1. rhombohedral Rb₃CeBi₃S₈ in R3̄m, #166: r2SCAN+rVV10 average Bader volume of Rb 28.2 Å3, average Bader volume of Ce 18.5 Å3, average Bader volume of Bi 22.2 Å3, average Bader volume of S 32.8 Å3
2. tetragonal RbK₂Mg₂F₇ in I4/mmm, #139: r2SCAN meta-GGA ΔEf -3.46 eV per atom